UHf3C4 in Pmmm, (010) face by DFT (r2SCAN) → surface energy 1.8 J/m2
MnSn2 in I4/mcm, (110) surface by DFT (r2SCAN) → surface energy 0.7 J/m2
MgAl2S4 in R-3m, (0001) face by r2SCAN+rVV10 → surface energy 0.1 J/m2
RbZnP in P6_3/mmc, (11-20) face, 6.1 Å thick layer by DFT (LDA) (remark: doubtful: it includes the strain energy of another functional's geometry) → surface energy 0.7 J/m2
Na8Cd in I4/mmm, (100) face by r2SCAN+rVV10 → surface energy 0.3 J/m2
ordered W0.625Mo0.375 in P4/mmm, (110) face, 11.1 Å thick layer by vdW-DF3-opt2 (remark: doubtful: it includes the strain energy of another functional's geometry) → surface energy 3.4 J/m2
Rb3Bi2I6Br3 in P-3m1, (10-10) face by r2SCAN+rVV10 (remark: perhaps lowered by a distortion) → surface energy 0.1 J/m2
scheelite-type LaAsO4, (001) face, top layer 2 O, then LaAs by DFT (r2SCAN) → surface energy 0.8 J/m2
tetragonal inverse Heusler Mn2RhSn, (001) face by DFT (r2SCAN) → surface energy 1.4 J/m2
rock-salt ScS, (110) face, top layer ScS, then ScS by DFT (r2SCAN) → surface energy 1.1 J/m2
Fe3Pt in I4/mmm, (100) face, 7.3 Å thick layer by MACE-MPA-0 (machine-learned potential) → surface energy 2.1 J/m2
HoTl3 in Pm-3m, (111) face, 10.8 Å thick layer by DFT-PBEsol → surface energy 0.6 J/m2
HfZr5N5 in C2/m, (20-1) face by DFT (r2SCAN) → surface energy 1.6 J/m2
Sr2Cu(AsO4)2 in C2/m, (001) face, top layer O, then O and Sr by DFT (r2SCAN) → surface energy 0.4 J/m2
GdRh3 in R-3m, (0001) face by DFT (r2SCAN) → surface energy 1.9 J/m2
(SF3)(BF4) in Pnma, (302) face by DFT (r2SCAN) → surface energy 0.1 J/m2
La2Au4Ag3 in Fmmm, (001) face, 14.5 Å thick layer by HSE12 (remark: doubtful: it includes the strain energy of another functional's geometry) → surface energy 0.8 J/m2
U2Ir in C2/m, (201) face by DFT (r2SCAN) → surface energy 1.0 J/m2
kagome FeSn in P6/mmm, (10-10) face by DFT (r2SCAN) → surface energy 1.0 J/m2
PaB12 in P6_3/mmc, (10-10) face by DFT (r2SCAN) → surface energy 2.4 J/m2
half-Heusler MgCuSb in F-43m, (110) surface by DFT (r2SCAN) → surface energy 0.8 J/m2
ZnZrN2 in Pna21, (011) surface by DFT (r2SCAN) (remark: may be polar) → surface energy 1.7 J/m2
Hf2MnIr in Fm-3m, (311) face, without spin polarization by DFT (r2SCAN) → surface energy 2.7 J/m2
CsThS2F in P2_1/m, (100) face, 7.9 Å thick layer by DFT (r2SCAN) → surface energy 0.5 J/m2